* amorphous La39Hf33Zr28 oxynitride with 43% N: r2SCAN+rVV10 (remark: a learned potential made the glass) Cahill–Pohl κ_min at 300 K 0.80 W/m-K, Cahill minimum lattice thermal conductivity κ_min at high temperature 0.87 W/m-K, longitudinal acoustic velocity 4.69 km/s, transverse speed of sound 2.45 km/s
* amorphous Sn42Ga38Zn20 oxide: r2SCAN+rVV10 (remark: a learned potential made the glass) Cahill–Pohl κ_min at 300 K 1.0 W/m-K, Cahill minimum lattice thermal conductivity κ_min at high temperature 1.2 W/m-K, longitudinal acoustic velocity 5.44 km/s, transverse speed of sound 2.83 km/s
* glassy S55Sb19Te18Ge8: r2SCAN+rVV10 (remark: a learned potential made the glass; its conductivities tend to be high) Cahill–Pohl κ_min at 300 K 0.30 W/m-K, Cahill minimum lattice thermal conductivity κ_min at high temperature 0.30 W/m-K, longitudinal acoustic velocity 2.46 km/s, transverse speed of sound 1.34 km/s
* amorphous Al52Ti26Zr13Bi9 oxide: r2SCAN+rVV10 (remark: a learned potential made the glass) Cahill–Pohl κ_min at 300 K 1.2 W/m-K, Cahill minimum lattice thermal conductivity κ_min at high temperature 1.4 W/m-K, longitudinal acoustic velocity 6.11 km/s, transverse speed of sound 3.31 km/s
* glassy Al2O3-SiO2 (molar ratio 83.5:16.5): r2SCAN+rVV10 (remark: a learned potential made the glass) Cahill–Pohl κ_min at 300 K 1.4 W/m-K, Cahill minimum lattice thermal conductivity κ_min at high temperature 1.9 W/m-K, longitudinal acoustic velocity 8.04 km/s, transverse speed of sound 4.45 km/s
* amorphous Sn45Zn40W15 oxide: r2SCAN+rVV10 (remark: a learned potential made the glass) Cahill–Pohl κ_min at 300 K 0.90 W/m-K, Cahill minimum lattice thermal conductivity κ_min at high temperature 0.99 W/m-K, longitudinal acoustic velocity 4.72 km/s, transverse speed of sound 2.45 km/s
* glassy Si0.22C0.46H0.32 (2.333 g/cc): r2SCAN+rVV10 (remark: a learned potential made the glass) Cahill–Pohl κ_min at 300 K 1.8 W/m-K, Cahill minimum lattice thermal conductivity κ_min at high temperature 2.8 W/m-K, longitudinal acoustic velocity 9.50 km/s, transverse speed of sound 5.65 km/s
* glassy Se75Ge17As8: r2SCAN+rVV10 (remark: a learned potential made the glass; its conductivities tend to be high) Cahill–Pohl κ_min at 300 K 0.24 W/m-K, Cahill minimum lattice thermal conductivity κ_min at high temperature 0.24 W/m-K, longitudinal acoustic velocity 2.04 km/s, transverse speed of sound 1.08 km/s
* glassy Si0.7Ca0.24Al0.06O0.41N0.88: r2SCAN+rVV10 (remark: a learned potential made the glass) Cahill–Pohl κ_min at 300 K 1.3 W/m-K, Cahill minimum lattice thermal conductivity κ_min at high temperature 1.8 W/m-K, longitudinal acoustic velocity 7.99 km/s, transverse speed of sound 4.54 km/s
* amorphous Si52H48 at 2.115 g/cm³: r2SCAN+rVV10 (remark: a learned potential made the glass) Cahill–Pohl κ_min at 300 K 1.3 W/m-K, Cahill minimum lattice thermal conductivity κ_min at high temperature 1.6 W/m-K, longitudinal acoustic velocity 7.02 km/s, transverse speed of sound 3.81 km/s
* amorphous Si90Mg10 oxynitride with 25% N: r2SCAN+rVV10 (remark: a learned potential made the glass) Cahill–Pohl κ_min at 300 K 1.2 W/m-K, Cahill minimum lattice thermal conductivity κ_min at high temperature 1.5 W/m-K, longitudinal acoustic velocity 6.96 km/s, transverse speed of sound 4.09 km/s
* glassy C (3.464 g/cc): r2SCAN+rVV10 (remark: a learned potential made the glass; the glass is under strong stress) Cahill–Pohl κ_min at 300 K 1.7 W/m-K, Cahill minimum lattice thermal conductivity κ_min at high temperature 6.9 W/m-K, longitudinal acoustic velocity 17.4 km/s, transverse speed of sound 11.3 km/s
* glassy C15Si85 (2.364 g/cc): r2SCAN+rVV10 (remark: a learned potential made the glass) Cahill–Pohl κ_min at 300 K 1.1 W/m-K, Cahill minimum lattice thermal conductivity κ_min at high temperature 1.4 W/m-K, longitudinal acoustic velocity 7.89 km/s, transverse speed of sound 4.75 km/s
* glassy Se84Ga16: r2SCAN+rVV10 (remark: a learned potential made the glass; its conductivities tend to be high) Cahill–Pohl κ_min at 300 K 0.27 W/m-K, Cahill minimum lattice thermal conductivity κ_min at high temperature 0.27 W/m-K, longitudinal acoustic velocity 2.22 km/s, transverse speed of sound 1.21 km/s
* amorphous Sn54Mg26Ga20 oxide: r2SCAN+rVV10 (remark: a learned potential made the glass) Cahill–Pohl κ_min at 300 K 1.0 W/m-K, Cahill minimum lattice thermal conductivity κ_min at high temperature 1.2 W/m-K, longitudinal acoustic velocity 5.45 km/s, transverse speed of sound 2.85 km/s
* glassy Nb2O5-Ga2O3 (molar ratio 55:45): r2SCAN+rVV10 (remark: a learned potential made the glass) Cahill–Pohl κ_min at 300 K 0.81 W/m-K, Cahill minimum lattice thermal conductivity κ_min at high temperature 0.88 W/m-K, longitudinal acoustic velocity 4.51 km/s, transverse speed of sound 2.47 km/s
* glassy ZnO-In2O3-Ga2O3 (20.8 mol% In2O3 and 18.1 mol% Ga2O3, balance ZnO): r2SCAN+rVV10 (remark: a learned potential made the glass) Cahill–Pohl κ_min at 300 K 0.95 W/m-K, Cahill minimum lattice thermal conductivity κ_min at high temperature 1.1 W/m-K, longitudinal acoustic velocity 5.08 km/s, transverse speed of sound 2.56 km/s
* glassy La2O3-HfO2-ZrO2 (molar ratio 52.7:39.7:7.6): r2SCAN+rVV10 (remark: a learned potential made the glass) Cahill–Pohl κ_min at 300 K 0.75 W/m-K, Cahill minimum lattice thermal conductivity κ_min at high temperature 0.82 W/m-K, longitudinal acoustic velocity 4.57 km/s, transverse speed of sound 2.31 km/s
* glassy La2O3-Y2O3-BaO (molar ratio 67:16.5:16.5): r2SCAN+rVV10 (remark: a learned potential made the glass) Cahill–Pohl κ_min at 300 K 0.66 W/m-K, Cahill minimum lattice thermal conductivity κ_min at high temperature 0.70 W/m-K, longitudinal acoustic velocity 4.22 km/s, transverse speed of sound 2.15 km/s
* glassy HfO2-WO3 (molar ratio 60:40): r2SCAN+rVV10 (remark: a learned potential made the glass; the cells have voids) Cahill–Pohl κ_min at 300 K 0.69 W/m-K, Cahill minimum lattice thermal conductivity κ_min at high temperature 0.73 W/m-K, longitudinal acoustic velocity 3.68 km/s, transverse speed of sound 2.05 km/s
* glassy La2O3-HfO2-Al2O3 (molar ratio 30.1:49.6:20.3): r2SCAN+rVV10 (remark: a learned potential made the glass) Cahill–Pohl κ_min at 300 K 0.87 W/m-K, Cahill minimum lattice thermal conductivity κ_min at high temperature 0.97 W/m-K, longitudinal acoustic velocity 4.90 km/s, transverse speed of sound 2.57 km/s
* glassy In2O3-SiO2-SnO2 (molar ratio 72.4:17.2:10.3): r2SCAN+rVV10 (remark: a learned potential made the glass) Cahill–Pohl κ_min at 300 K 0.91 W/m-K, Cahill minimum lattice thermal conductivity κ_min at high temperature 1.0 W/m-K, longitudinal acoustic velocity 5.03 km/s, transverse speed of sound 2.53 km/s
* glassy S33Se31Ge19As17: r2SCAN+rVV10 (remark: a learned potential made the glass; its conductivities tend to be high) Cahill–Pohl κ_min at 300 K 0.29 W/m-K, Cahill minimum lattice thermal conductivity κ_min at high temperature 0.29 W/m-K, longitudinal acoustic velocity 2.34 km/s, transverse speed of sound 1.28 km/s